compound  space group  method  result
Cd₅Hg₂S₇  R3m  DFT (LDA)  unit cell volume (hexagonal axes, Z = 3) 1029 Å³; volume per atom 24.51 Å³
AcNiO₃  Pm3̄m  r2SCAN+U  unit-cell volume 59.60 Å³; number of atoms in the cell 5
ReS₆TaW  Cm  vdW-DF2  unit cell volume (18 atoms) 365.6 Å³
IrTi  Cmcm  HISS  unit-cell volume 234.0 Å³; number of formula units Z 8
ordered Mg₀.₅Cd₀.₅Se₀.₂₅Te₀.₇₅  Fmm2  DFT-PBE  cell volume (32 atoms) 1082 Å³
V  Im-3m  MS-PBEl  cell volume (2 atoms) 26.76 Å³; volume per atom 13.38 Å³
NbNi₂ScSn₂  R3m  DFT (r2SCAN)  volume of the conventional unit cell (hexagonal axes) 328.1 Å³; number of atoms in the cell 18; volume per atom 18.23 Å³
Au₂MnZn₅  I4/mmm  DFT (r2SCAN)  unit cell volume (Z = 2) 238.7 Å³
HfTi3Al2C2  P3m1  DFT-PBEsol  cell volume (8 atoms) 114.6 Å³
AsGaInN  R3m  MACE-MPA-0 (machine-learned potential)  volume of the unit cell (hexagonal axes, 12 atoms) 233.9 Å³
O₂₁Sr₉W₄  R3̄c  DFT (r2SCAN)  volume of the unit cell (hexagonal axes, 204 atoms) 2999 Å³
Ga₃PtSc₂  P3m1  r2SCAN+SOC  volume of the unit cell (Z = 1) 107.3 Å³
ordered Cd₀.₂₅Mg₀.₂₅Hg₀.₅S₀.₂₅Te₀.₇₅  Amm2  PET-OMat-S (machine-learned potential)  volume of the unit cell (32 atoms) 1066 Å³
AsFeSe  P2₁/c  DFT-PBEsol  cell volume (12 atoms) 184.6 Å³; volume per atom 15.38 Å³
ordered PbTi₀.₅Hf₀.₅O₃  Amm2  DFT-PBE  unit cell volume 277.7 Å³; number of atoms in the cell 20
C₃Nb₂Ta  Amm2  optB88-vdW  unit cell volume 140.7 Å³; number of atoms in the cell 12